First-principles data

[vdW-DF-cx] Ba2PaN2 [P-3m1]: D_calc = 7.45 g/cc, energy relative to the most stable decomposition products = 47 meV/atom, N(E_F) = 0.70 per eV per atom
[G₀W₀@HSE06] AcN [Fm-3m], start: HSE06: smallest direct quasiparticle gap from G0W0 on top of HSE06 = 0.82 eV, difference between the lowest direct and fundamental band gaps (E_dir − E_g) from G₀W₀ on top of HSE06 = 0.00 eV
[DFT (PBEsol)] ordered Ta0.5Nb0.5Mo [Fm-3m] (remark: without LO-TO splitting): top zone-centre optical mode = 250 cm⁻¹
[r2SCAN meta-GGA] K4CuO4 [P-1]: ΔE_f = -1.2 eV per atom
[DFT (PBEsol)] TaVN [P4/nmm]: D(E) averaged from about 0.2 eV below to about 0.2 eV above E_F = 0.428 states/eV per atom, VRH shear modulus G = 166.4 GPa, modulus of elasticity (Hill average) = 421.6 GPa, elastic stiffness c11 = 538.9 GPa, elastic stiffness c12 = 239.9 GPa, elastic stiffness c13 = 167.6 GPa
[r2SCAN+rVV10] Cd2(PO4)(OH) [P21/m]: cell volume per atom = 12 Å³ per atom
[r2SCANh] Li3ZnAlS4 [P21]: ΔE_f = -1.4 eV per atom
[r2SCAN meta-GGA] Cu3Au-type HfIr3, biaxially strained by +2.4% in the (001) plane: D(E) averaged from about 0.2 eV below to about 0.2 eV above E_F = 0.658 states/eV per atom, avg. Fermi velocity v_F = 5.134 10⁵ m/s, direction-averaged Drude plasma frequency = 5.875 eV, intraband plasma energy for polarisation parallel to the basal plane = 5.725 eV, free-carrier plasma energy in the c direction = 6.163 eV, directionally averaged resistivity–mean free path product = 8.397 10⁻¹⁶ Ω m²
[r2SCAN+U] ordered Rb0.5K0.5VF3 [P63/mmc]: maximum on-site magnetic moment = 2.22 Bohr magnetons, spontaneous magnetization = 0.00 T, ferromagnetic stabilization energy relative to the lowest competing magnetic order = -88 meV per magnetic atom
[r2SCAN+rVV10] Mo2O5 [P-1]: D_calc = 4.74 g/cc, energy relative to the most stable decomposition products = 114 meV/atom, crystal binding energy relative to isolated atoms = 5.76 eV per atom
[r2SCAN meta-GGA] Ca2YF7 [Immm]: D_calc = 4.04 g/cc, energy relative to the most stable decomposition products = 84 meV/atom, crystal binding energy relative to isolated atoms = 5.70 eV per atom
[r2SCAN meta-GGA] BaTeS3 [Pnma]: cell volume per atom = 29 Å³ per atom
[r2SCAN meta-GGA] TaWMoAs3 [P3m1]: elastic stiffness c33 = 399.3 GPa, elastic stiffness c44 = 168.9 GPa, direction-averaged Drude plasma frequency = 4.187 eV, intraband plasma energy for polarisation parallel to the basal plane = 3.753 eV, free-carrier plasma energy in the c direction = 4.943 eV, directionally averaged resistivity–mean free path product = 13.64 10⁻¹⁶ Ω m²
[r2SCAN meta-GGA] LiBC [P63/mmc]: cell volume per atom = 8 Å³ per atom
[r2SCAN+rVV10] KGe2I5 [I4/mcm]: ΔE_f = -0.6 eV per atom
[r2SCAN meta-GGA] Ti4NbAlTe2 [C2/m]: D_calc = 6.63 g/cc, crystal binding energy relative to isolated atoms = 4.67 eV per atom, N(E_F) = 0.89 per eV per atom
[r2SCAN+U, scaled to measurement] Ba2ZnGe2OS6 [P-421m]: Mn²⁺ luminescence energy from r2SCAN+U = 1.97 eV
[r2SCAN+U] CaNiF5 [P-1]: calculated smallest direct gap = 1.81 eV
[PBE force theorem, mean field] CrSCl [I41md], transition: Curie: MFA Curie temperature from force-theorem J_ij = 273 K
[r2SCAN+U] Li2Fe4O7 [P21]: ΔE_f = -1.8 eV per atom
[r2SCAN meta-GGA] NaCl-type SrTe: static k value = 10
[PET-OMat-S (machine-learned potential)] MnZnPd2 [Pmmm]: lowest Γ-point phonon frequency excluding acoustic modes (imaginary reported as negative) = 109.8 cm⁻¹
[r2SCAN+rVV10] Cs4UO5 [I4]: D_calc = 6.03 g/cc, energy relative to the most stable decomposition products = 38 meV/atom, crystal binding energy relative to isolated atoms = 4.75 eV per atom
[r2SCAN meta-GGA] Y5Ge3 [P63/mcm]: r.m.s. velocity on the Fermi surface = 2.24 10⁵ m/s